Calculated properties

| Crystal | Space group | System | Theory | Phonon frequency below which 50% of the heat is carried for a grain size of 100 nm [cm^-1] | Phonon frequency below which 90% of the heat is carried for a grain size of 100 nm [cm^-1] |
|---|---|---|---|---|---|
| tetragonal Ba1 F1 Mn1 Sb1 | P4/nmm | evaluated at temperature T = 300 K | r²SCAN+rVV10 | 60 | 109 |
| cubic Ge3 O12 Sr3 Y2 | Ia-3d | evaluated at temperature T = 600 K | DFT (r2SCAN) | 63 | 178 |
| KV(SO4)2 | R-3 | at 600 K | r²SCAN+U | 89 | 450 |
| monoclinic Ag2 S1 Se3 Y2 | Cm | evaluated at temperature T = 300 K | DFT (r2SCAN) | 44 | 143 |